First-principles data

Task: estimate the PBEsol+Gutzwiller result for Mg<sub>2</sub>NiTi<sub>5</sub>N<sub>8</sub> in C2/m, no. 12 (bands: pbesol).
Answer: √⟨m_z²⟩ on the most magnetic site (DFT+Gutzwiller) 1.27 Bohr magnetons